DFT results

Compound  Space group  observed  Method  Result
K₂ZrBr₄Cl₂  No. 12  -  r2SCAN+rVV10  E_hull 7 meV atom⁻¹; cohesive energy per atom 3.80 eV per atom; volumetric mass density 3.41 g/cm^3
Ba₂Sr₂La₂Cu₆O₁₃  No. 42  -  r2SCAN+U  E_hull 27 meV atom⁻¹; volumetric mass density 6.11 g/cm^3
Li₄Fe₅Sb₃O₁₆  No. 8  -  r2SCAN+U  E_hull 62 meV atom⁻¹; volumetric mass density 5.00 g/cm^3; formation enthalpy with spin-orbit coupling -1.783 eV per atom
CuZn₂F₆  No. 58  -  r2SCAN+U  E_hull 37 meV atom⁻¹; volumetric mass density 4.72 g/cm^3
CsYCdI₆  No. 149  -  r2SCAN+rVV10  E_hull 55 meV atom⁻¹; cohesive energy per atom 3.01 eV per atom; volumetric mass density 4.16 g/cm^3; formation enthalpy with spin-orbit coupling -1.304 eV per atom
Na₃AgHf₂Se₆  No. 12  -  r2SCAN  E_hull 19 meV atom⁻¹; cohesive energy per atom 4.18 eV per atom; volumetric mass density 5.96 g/cm^3; formation enthalpy with spin-orbit coupling -1.341 eV per atom
HgInIBr₄  No. 12  -  r2SCAN+rVV10  E_hull 104 meV atom⁻¹; cohesive energy per atom 2.20 eV per atom; volumetric mass density 4.30 g/cm^3; formation enthalpy with spin-orbit coupling -0.657 eV per atom
K₂CuP₂O₇  No. 62  -  r2SCAN  E_hull 0.0 meV atom⁻¹; cohesive energy per atom 4.89 eV per atom; volumetric mass density 2.93 g/cm^3
Ba₃SnS₄  No. 221  -  r2SCAN+rVV10  E_hull 85 meV atom⁻¹; cohesive energy per atom 4.71 eV per atom; volumetric mass density 4.45 g/cm^3; formation enthalpy with spin-orbit coupling -1.901 eV per atom
C14H7N3O6  P2/c  -  r2SCAN+rVV10  E_hull 435 meV atom⁻¹; cohesive energy per atom 5.34 eV per atom; volumetric mass density 1.66 g/cm^3
SiSe₂  No. 115  SiSe2 (Ibam): density = 3.65 g/cm³; SiSe2 (phase not stated): cohesive energy = 3.61 eV per atom (heats of formation)  r2SCAN+rVV10  E_hull 62 meV atom⁻¹; cohesive energy per atom 3.85 eV per atom; volumetric mass density 4.16 g/cm^3
Cu₆SnWS₈  No. 216  density = 4.88 g/cm³ (kiddcreekite, calculated from X-ray cell)  r2SCAN  E_hull 0.0 meV atom⁻¹; cohesive energy per atom 4.13 eV per atom; volumetric mass density 4.95 g/cm^3; formation enthalpy with spin-orbit coupling -0.486 eV per atom